Formula, Space group, Method, Remark, Result
monoclinic RaTiN2, P21/c, r2SCAN+rVV10, -, total spin moment 0.00 μB per formula unit
rhombohedral Ba6Cr5O15, R32, PBE+U, another spin order may be lower, total magnetic moment 12.01 μB/formula unit
tetragonal Ir8ZnGa5As, P4mm, r2SCAN meta-GGA, -, net magnetic moment 0.00 μB per formula unit
cubic K2BeSi4, F-43m, r2SCAN meta-GGA, -, total magnetic moment 0.00 μB per formula unit
cubic NiO, Fm-3m, GGA-PBE, not the ground state, total magnetic moment per formula unit 1.95 μB
LiZnFeF6, P-421m, r2SCAN+U, -, total magnetic moment per formula unit 0.00 μB
trigonal InGa15N16, P3m1, r2SCANh, -, total magnetic moment 0.00 μB/formula unit
monoclinic Li4BN2(N3), C2/m, HSE06 hybrid DFT, -, total spin moment 0.00 μB/formula unit
cubic VFe3, Fm-3m, r2SCAN meta-GGA, -, magnetic moment per formula unit 5.45 μB
monoclinic Ag2In2GeS6, Cc, r2SCAN meta-GGA, -, net magnetic moment 0.00 μB per formula unit
hexagonal LaPt2Ni3, P6/mmm, GGA-PBEsol, -, total magnetic moment 0.79 μB/formula unit
tetragonal Fe2HfF8, I-42m, r2SCAN+U, -, magnetic moment per formula unit 0.00 μB
monoclinic CsRbSc4Hf6N12, P2/m, r2SCAN meta-GGA, -, total magnetic moment per formula unit 0.00 μB
hexagonal YMn3FeB, P6/mmm, r2SCAN meta-GGA, -, magnetic moment 10.97 μB/formula unit
Dion–Jacobson RbLaTa2O7, -, HSE06 hybrid DFT, -, magnetic moment per formula unit 0.00 μB
double perovskite Ca2FeOsO6, -, r2SCAN+U, -, net moment per formula unit 2.0 μB
tetragonal Nd2Ni2In, P4/mbm, r2SCAN+rVV10, 4f moments left out, net magnetic moment 0.00 μB per formula unit
double perovskite Ba2CaOsO6, -, revPBE, -, total magnetic moment per formula unit 1.85 μB
tetragonal Mn10Ir16P3, P4/mmm, r2SCAN meta-GGA, the magnetic order is undecided, net moment 0.00 μB/formula unit
rhombohedral MgPt(BO3)2, R-3, r2SCAN meta-GGA, -, total spin moment per formula unit 0.00 μB
hexagonal LaAuSe, P63/mmc, r2SCAN+rVV10, -, magnetic moment 0.00 μB/formula unit
inverse spinel NiMn2O4, P4122, HSE06 hybrid DFT, -, magnetic moment 6.00 μB per formula unit
LiNbO3-type ZnSnO3, R3c, GGA-PBEsol, -, net magnetic moment 0.00 μB per formula unit
trigonal Mg5Sn2Se3I8, P-3m1, r2SCAN+rVV10, -, net magnetic moment 0.00 μB per formula unit